Computed values

Within r²SCAN + SOC, TiNi14Ga in P4/mmm is found to have a MAE per unit volume of 0.30 MJ/m³, an E_MCA of 0.027 meV per magnetic atom, a μ₀H_K of 1.5 T, a magnetic hardness parameter κ of 1.24, an upper bound on (BH)_max of 48 kJ/m³ and a magnetic polarization J (spin only) of 0.49 T.